First-principles data

Task: estimate the r²SCAN+rVV10 result for triclinic HZO(001) deposited on body-centered cubic tantalum(100) (remark: this method missed its lab check).
Answer: static dielectric constant κ of the film's parent bulk crystal perpendicular to the interface 15.5 and optical permittivity ε_opt of the film material (bulk crystal, along the film normal) 4.53